At the DFT-LDA level, the (010) surface of Sr2AgAl [P21/m] (9.3 Å film) shows a work function Φ of 2.4 eV.
At the HSE06 hybrid DFT level, LiFeBr4 [I-4] (on the lattice of LiFeCl4) (remark: doubtful: it relaxed to a cell whose proportions differ from the given one's by over 8%) shows a largest single-site spin moment (m_max) of 4.003 Bohr magnetons.
According to r2SCAN meta-GGA, Sr12Sn4N3 [No. 123] has a resistivity × MFP, worst axis of 93.5 ×10⁻¹⁶ Ω m² and a transport spin polarisation of -3 %.
At the r2SCAN+rVV10 level, ZrNbTe4 [No. 12] shows a Fermi-level DOS including spin-orbit effects of 0.55 per eV per atom.
According to HSE06 hybrid DFT, In vacancy in InAlAs2 [R3m] has a (+3/+1) defect level above the top of the valence band of 0.21 eV, a (+3/+1) defect level below the bottom of the conduction band of 1.18 eV, a (+1/−1) defect level above the top of the valence band of 0.49 eV and a (+1/−1) defect level below the bottom of the conduction band of 0.89 eV.
At the r2SCAN meta-GGA level, the (111) surface of Ba6ZrO8 [Fm-3m] (ending in half a plane of Ba over O) shows an E_surf of 0.7 J/m2.
At the r2SCAN+rVV10 level, BaPb2O2S [No. 11] shows an electron m* at 12° relative to [10−1] of 0.43 m_0, an effective mass of electrons along the crystallographic b axis of 0.47 m_0 and an electron m* at 12° relative to [101] of 2.3 m_0.
At the HSEsol level, LaCoAuGa2 [No. 129] shows a lowest optical phonon frequency at Γ (imaginary shown as negative) of -165.2 1/cm.